DFT results

Formula, Space group, Method, Electron effective mass me* along the c direction [m0], Effective electron mass in the a direction [m0], Electron effective mass along b [m0]
Pb3RaSe4, Cmmm, r2SCAN+rVV10, 0.13, 0.14, 0.69